- amorphous Si<sub>0.875</sub>N<sub>0.125</sub>:H (12 at.% H, 2.251 g/cm3): r²SCAN+rVV10 (remark: a learned potential made the glass; this method failed its lab check; its conductivities tend to be low) Allen-Feldman thermal conductivity at 100 K 0.401 W/m·K, Allen-Feldman thermal conductivity at 150 K 0.528 W/m·K, Allen-Feldman thermal conductivity at 200 K 0.601 W/m·K, Allen-Feldman thermal conductivity at 250 K 0.645 W/m·K, Allen-Feldman thermal conductivity at 400 K 0.703 W/m·K, Allen-Feldman thermal conductivity at 500 K 0.718 W/m·K
- amorphous Ge36P7Se51S6: r²SCAN+rVV10 (remark: a learned potential made the glass; this method failed its lab check; its conductivities tend to be low) Allen-Feldman thermal conductivity at 600 K 0.175 W/m·K
- amorphous tantalum hafnium zirconium oxide (Ta<sub>0.71</sub>Hf<sub>0.17</sub>Zr<sub>0.12</sub>O<sub>2.355</sub>): r²SCAN+rVV10 (remark: a learned potential made the glass; this method failed its lab check; its conductivities tend to be low) Allen-Feldman thermal conductivity at 100 K 0.368 W/m·K, Allen-Feldman thermal conductivity at 150 K 0.498 W/m·K, Allen-Feldman thermal conductivity at 200 K 0.594 W/m·K, Allen-Feldman thermal conductivity at 250 K 0.665 W/m·K, Allen-Feldman thermal conductivity at 400 K 0.788 W/m·K, Allen-Feldman thermal conductivity at 500 K 0.828 W/m·K
- amorphous indium germanium oxide (In<sub>0.7</sub>Ge<sub>0.3</sub>O<sub>1.65</sub>): r²SCAN+rVV10 (remark: a learned potential made the glass; this method failed its lab check; its conductivities tend to be low) Allen-Feldman thermal conductivity at 100 K 0.407 W/m·K, Allen-Feldman thermal conductivity at 150 K 0.530 W/m·K, Allen-Feldman thermal conductivity at 200 K 0.614 W/m·K, Allen-Feldman thermal conductivity at 250 K 0.671 W/m·K, Allen-Feldman thermal conductivity at 400 K 0.761 W/m·K, Allen-Feldman thermal conductivity at 500 K 0.788 W/m·K